We ran r2SCAN on tetragonal Cu₄Sc₃ [I4/mmm] and found that its volume of the conventional unit cell (14 atoms) is 227.7 Å³.
We ran r2SCAN+rVV10 on rhombohedral COSe [R3m] and found that its cell volume V (hexagonal axes) is 198.2 Å³, its number of atoms in the cell is 9 and its volume per atom is 22.02 Å³.